First-principles data

r2SCAN run on Nb2Mn3Fe (P63/mmc) finished: EFG V_zz (Nb) = 0.98 ×10²¹ V/m², η_Q(Nb) = 0.29, magnitude of C_Q(Nb) = 7.61 MHz, maximum niobium nuclear quadrupole resonance (NQR) frequency = 1.26 MHz, EFG V_zz (Mn) = -1.97 ×10²¹ V/m², η_Q(Mn) = 0.70
r2SCAN shifted to the HSE06 gap run on RbKHgF6 (P3m1) finished: calculated absorption threshold measured from the band-gap energy = 0.07 eV, direct-transition absorption onset at α = 10 × 10⁴ cm⁻¹ = 2.65 eV, direct-transition absorption coefficient α(589 nm) = 0.00 per μm, theoretical maximum power conversion efficiency of a 0.5 μm thick solar cell from direct absorption = 9.1 %
r2SCAN run on Hg2Zn2SeTe3 (Pm), P substituting for Se (site 1 of 2), 1 in 4 finished: energy of substitution = 1.1 eV
HSE06 run on CaRu2O5 (P42/mnm) finished: calculated E_g^dir = 1.81 eV, density = 5.75 g/cc
r2SCAN run on Sr2Ca2Au3 (R-3m) finished: unscreened intraband plasma energy = 3.34 eV, −ε′/ε″ (633 nm) = 1.8, solar energy absorption of an opaque layer = 35 %, visible transmittance T_vis at a film thickness of 10 nm = 61 %, width of the photon-energy range with hyperbolic dispersion = 0.00 eV
HISS run on K2NiF6 (Fm-3m), (110) surface, 8.6 Å film (remark: doubtful: it includes the strain energy of another functional's geometry) finished: E_surf = 0.2 J/m2
r2SCAN run on ZrRuCoSi2 (I-4m2) finished: calculated energy gap = 0.0 eV
r2SCAN run on MgNiAl5 (P4/mmm) finished: width of the photon-energy range with hyperbolic dispersion = 0.00 eV, average interband contribution to Im(ε) in the 800–2500 nm range = 55
r2SCAN run on NaOCN (R3m) finished: conduction-band effective mass = 0.64 m_0
PBEsol run on LiPrS2 (R-3m) finished: formation energy per atom = -1.8 eV per atom
HSE06 run on Ca5Si2O8(CO3) (P21/c), (1 0 0) face, a half layer of Ca termination above O, O, O, Ca, SiO, SiO, Ca, O, O, O, 2 Ca and O, from the bulk band edges finished: surface IP = 5.3 eV
r2SCAN run on ordered AlP0.75As0.25 (I-42m) finished: formation energy per atom = -0.7 eV per atom